Simulation summary

When cubic quadruple perovskite Mn₇SrO₁₂ is calculated with r2SCAN+U, the R(450 nm) is 13 %, the R(550 nm) is 15 %, the R(633 nm) is 18 % and the R(650 nm) is 18 %. When Pt₈Ba₂P in Amm2 is calculated with r²SCAN, the R(450 nm) is 51 %, the R(550 nm) is 56 %, the R(633 nm) is 57 % and the R(650 nm) is 57 %. We ran r²SCAN on Zn₄Sr₃Si₄ in Immm and found that its R(450 nm) is 52 %, its R(550 nm) is 45 %, its R(633 nm) is 40 % and its R(650 nm) is 40 %. We ran r²SCAN on Hf4GaSi3 in Pmm2 and found that its R(450 nm) is 45 %, its R(550 nm) is 48 %, its R(633 nm) is 50 % and its R(650 nm) is 50 %.